DFT results

## Cs2Ni3S4 in Fmmm, temperature: 600, bands: hse06, carriers: electrons, doping: 21
phonons at Γ and the response to a field (r2SCAN) results
static dielectric constant ε_s (AMSET input): 8.5
effective polar optical phonon energy ħω_po: 11 meV

## Rb2PtS2 in Immm, temperature: 300, bands: hse06, carriers: holes, doping: 19
phonons at Γ and the response to a field (r2SCAN) results
static dielectric constant ε_s (AMSET input): 8.2
effective polar optical phonon energy ħω_po: 17 meV

## Cu2PdWTe4 in P-42m, temperature: 300, bands: hse06, carriers: electrons, doping: 19
phonons at Γ and the response to a field (r2SCAN) results
static dielectric constant ε_s (AMSET input): 11.3
effective polar optical phonon energy ħω_po: 16 meV

## BeP2N4 in Fd-3m, temperature: 300, bands: hse06, carriers: electrons, doping: 19
phonons at Γ and the response to a field (r2SCAN) results
static dielectric constant ε_s (AMSET input): 10.5
effective polar optical phonon energy ħω_po: 122 meV

## NaScS2 in Fd-3m, temperature: 300, bands: hse06, carriers: holes, doping: 19
phonons at Γ and the response to a field (r2SCAN) results
static dielectric constant ε_s (AMSET input): 15.7
effective polar optical phonon energy ħω_po: 44 meV

## tetragonal PbTiO3 in P4mm, temperature: 300, carriers: holes, doping: 19
phonons at Γ and the response to a field (r2SCAN+rVV10) results
static dielectric constant ε_s (AMSET input): 68.9
effective polar optical phonon energy ħω_po: 62 meV

## Tl3SCl in C2/m
phonons at Γ and the response to a field (r2SCAN+rVV10) results
static dielectric constant ε_s (AMSET input): 24.3
effective polar optical phonon energy ħω_po: 20 meV

## NbS2Cl2 in C2/m, temperature: 300, bands: hse06, carriers: electrons, doping: 19
phonons at Γ and the response to a field (r2SCAN+rVV10) results
static dielectric constant ε_s (AMSET input): 6.4
effective polar optical phonon energy ħω_po: 34 meV

## LiAsSeS in Cc
phonons at Γ and the response to a field (r2SCAN) results
static dielectric constant ε_s (AMSET input): 24.2
effective polar optical phonon energy ħω_po: 29 meV

## KGaSbH in P3m1, temperature: 300, bands: hse06, carriers: electrons, doping: 19
phonons at Γ and the response to a field (r2SCAN) results
static dielectric constant ε_s (AMSET input): 11.0
effective polar optical phonon energy ħω_po: 24 meV

## K3Cu3P2 in R-3m, temperature: 300, carriers: electrons, doping: 19
r2SCAN results
static dielectric constant ε_s (AMSET input): 10.9
effective polar optical phonon energy ħω_po: 18 meV
longitudinal elastic modulus (AMSET input): 48 GPa

## KBeB2N3 in Cmcm, temperature: 300, bands: hse06, carriers: holes, doping: 19
phonons at Γ and the response to a field (r2SCAN) results
static dielectric constant ε_s (AMSET input): 6.9
effective polar optical phonon energy ħω_po: 28 meV